DFT results

r2SCAN+U gives BaSrVF$_{6}$ (P$\bar{3}$1c) an elastic modulus c$_{11}$ of 81.6 GPa, an elastic modulus c$_{12}$ of 52.1 GPa, an elastic modulus c$_{13}$ of 46.9 GPa, an elastic modulus c$_{33}$ of 49.0 GPa, an elastic modulus c$_{44}$ of 29.1 GPa and an elastic modulus c$_{15}$ of 5.0 GPa.